Computed values

CsRb3Co2O4 [Amm2] by HSE (remark: doubtful) → m$_{e}$* 2.98 m_e
RbMgBiBr$_{6}$ [P312] by r²SCAN → m$_{e}$* 1.08 m_e
Pb3Cd2S5 [I4/mmm], +0.75% biaxial strain in the (100) plane by HSE (remark: doubtful) → m$_{e}$* 0.27 m_e
C10H8 [P21/c], at 1.5 GPa by rVV10 → m$_{e}$* 2.78 m_e
BiInV$_{2}$O$_{8}$ [P$\bar{3}$m1] by r²SCAN → m$_{e}$* 2.20 m_e
Na$_{2}$MgSnSe$_{4}$ [I$\bar{4}$] by r2SCAN+D3(BJ)-ATM → m$_{e}$* 0.31 m_e
Tl3WO3F3 [R3] by r²SCAN → m$_{e}$* 0.84 m_e
SrPtO$_{3}$ [Pnma] by r²SCAN → m$_{e}$* 2.00 m_e